Simulation summary

r²SCAN with HSE06 band edges run on H-LaBO3, Si substitutional on B (Si_{B}) finished: ZPL energy for hole capture by the -1 charge state = 3.63 eV, E_rel (h⁺ capture at q = -1) = 1.40 eV, average phonon energy ⟨ħω⟩ for hole trapping at a defect of charge -1 = 67 meV, lower bound on the electron–phonon coupling strength (Huang–Rhys S) for hole capture at defect charge -1 = 20.8, ΔE_b (classical, nonradiative hole capture, q = -1) = 0.89 eV, PL peak position for radiative hole capture by the -1 charge state = 2.23 eV
HSE06 run on BaLaZn2Si2 [P-3m1], -1% biaxial strain in the (0001) plane (remark: without LO-TO splitting) finished: ω_max(Γ) = 314 cm-1
HSE06 run on BaCaMgAsP [Cmc2_1, no. 36], C substitutional on P (C_{P}) finished: E(0/-1) - E_VBM = 0.66 eV, E_CBM - E(0/-1) = 0.65 eV
r2SCAN run on Y4RhSe2S [P2/m] finished: average interband dielectric loss factor ε″ over the 800–2500 nm band = 16
r²SCAN+D3(BJ) run on Zr3S3Se2Te [Cm, no. 8], (001)-plane biaxial strain: +1.5%, cell clamped out of plane finished: average nearest-neighbour interatomic distance = 2.625 Å, minimum first-shell distance around Se = 2.671 Å, largest Se–ligand distance in the first coordination shell = 2.735 Å
r2SCAN run on Y3Ru [Pnma, no. 62], (001)-oriented surface, terminated by 2 Y over Y finished: surface formation energy = 1.30 J/m2
HSE06 run on MgCdO2 [R-3m, no. 166], (01-12)-oriented surface, terminated by O over MgCd, from the bulk band edges finished: E_vac − E_CBM = 5.51 eV
r2SCAN run on VMo6 [R-3m] finished: unscreened Drude plasma energy = 7.23 eV, lowest plasmon energy = 11.19 eV, plasmonic FOM (−Re ε/Im ε) at 633 nm = 0.05, solar absorptance α_s (opaque) = 34 %, visible light transmission (VLT) through a 10 nm film = 14 %, width of the hyperbolic region = 0.00 eV
r2SCAN run on MgCO3 [P321, no. 150], at 600 kelvin finished: frequency at 50% cumulative lattice thermal conductivity for 100 nm grains = 135 cm-1, frequency at 90% cumulative lattice thermal conductivity for 100 nm grains = 268 cm-1
r²SCAN+rVV10 shifted to the HSE06 gap run on Sm(NO3)3·6H2O [P-1, no. 2] (remark: 4f levels left out) finished: direct absorption edge (α = 1 μm⁻¹) = 5.87 eV, computed E_onset − E_g = 0.48 eV, direct absorption edge (α = 10 μm⁻¹) = 6.32 eV, linear absorption coefficient (direct transitions, 589 nm) = 0.00 per μm, η_max of an ideal 0.5 μm thick solar cell (direct transitions only) = 0.0 %
r2SCAN run on V2RhPd8 [C2/m, no. 12] finished: mean atoms-in-molecules (AIM) basin volume for V = 10.0 Å³, mean atoms-in-molecules (AIM) basin volume for Rh = 15.2 Å³, mean atoms-in-molecules (AIM) basin volume for Pd = 15.6 Å³
r2SCAN run on BeTe [F-43m, no. 216] finished: unit-cell edge length a = 16.98 Å [expt.: a = 5.626 Å (sphalerite, 298 K)]